Al₂SrO₄ [P6₃, No. 173]; r²SCAN; unit-cell volume (42 atoms): 577.1 Å³; volume per atom: 13.74 Å³
Pb₂AlHf₆ [P-62m, No. 189]; r2SCAN+rVV10; unit-cell volume (Z = 1): 196.1 Å³
Zr₄Sc₅N₁₀ [C2/m, No. 12]; r²SCAN; unit-cell volume: 461.7 Å³; number of formula units Z: 2
Ag6TeSe6 [R-3m]; HISS; unit-cell volume (hexagonal axes, Z = 3): 938.0 Å³
Cs₂SI₄ [I4/mmm, No. 139]; PBEsol; unit-cell volume: 681.5 Å³; number of formula units Z: 2
VSe [P63mc]; PBEsol; unit-cell volume: 91.97 Å³; number of atoms in the cell: 4; volume per atom: 22.99 Å³
B2 AlFe; HSE06; unit-cell volume (Z = 1): 22.88 Å³; volume per atom: 11.44 Å³
AlInCu₂S₄ [I-42m, No. 121]; r²SCAN; unit-cell volume (16 atoms): 315.0 Å³